Simulation summary

[DFT-HSE06] PdSSn [Pca21]: computed band gap = 0.36 eV
[DFT-r2SCAN] CoCrRu2 [P4/mmm]: magnetic moment per atom = 0.10 Bohr magnetons per atom